DFT results

[r2SCAN with HSE06's shift] amorphous Si–Te–Se (33 at.% Si, 10 at.% Te and 57 at.% Se) (remark: a learned potential made the glass): refractive index (1550 nm) = 2.173
[r2SCAN with HSE06's shift] amorphous Ge–Si–Sb–S (28 at.% Ge, 6 at.% Si, 29 at.% Sb and 37 at.% S) (remark: a learned potential made the glass): refractive index (1550 nm) = 4.018
[r2SCAN with HSE06's shift] amorphous P–Te (11 at.% P and 89 at.% Te) (remark: a learned potential made the glass): refractive index (1550 nm) = 4.988
[r2SCAN with HSE06's shift] amorphous In–Ge–Te–Se (16 at.% In, 6 at.% Ge, 61 at.% Te and 17 at.% Se) (remark: a learned potential made the glass): refractive index (1550 nm) = 4.132
[r2SCAN with HSE06's shift] amorphous Ag–Ge–Se–S (11 at.% Ag, 20 at.% Ge, 47 at.% Se and 22 at.% S) (remark: a learned potential made the glass): refractive index (1550 nm) = 2.670
[r2SCAN with HSE06's shift] amorphous Sn–Sb–Te–S (11 at.% Sn, 19 at.% Sb, 64 at.% Te and 6 at.% S) (remark: a learned potential made the glass): refractive index (1550 nm) = 4.964
[r2SCAN with HSE06's shift] amorphous Ge–Se–S (28 at.% Ge, 62 at.% Se and 10 at.% S) (remark: a learned potential made the glass): refractive index (1550 nm) = 2.328
[r2SCAN with HSE06's shift] amorphous In–Ge–Se (13 at.% In, 25 at.% Ge and 62 at.% Se) (remark: a learned potential made the glass): refractive index (1550 nm) = 2.735